HSE06 predicts that Au₂CuFrS₂ in C2/m, monoclinic has a calculated least direct gap of 2.60 eV, a calculated band gap with spin-orbit coupling of 1.99 eV and a calculated least direct gap with spin-orbit coupling of 2.48 eV.